Cs3Tl3HgBr8 [R-3m] was studied in r2SCAN+rVV10, where its E above hull equals 74 meV atom⁻¹, its energy of cohesion equals 2.72 eV/atom, its density equals 4.85 g cm⁻³ and its ΔEf with SOC equals -1.219 eV/atom.
Rb2PbBe2F8 [R-3m] was studied in DFT-r2SCAN, where its E above hull equals 0.0 meV atom⁻¹, its energy of cohesion equals 4.65 eV/atom, its density equals 4.88 g cm⁻³ and its ΔEf with SOC equals -3.166 eV/atom.